Computed values

At the MACE-MPA-0 (machine-learned potential) level, GaAlPt<sub>2</sub>NiTi [#25] (Pmm2 order with 50% unlike pairs) shows an energy relative to the Pmm2 order with 0% unlike pairs of -1.526 meV/atom.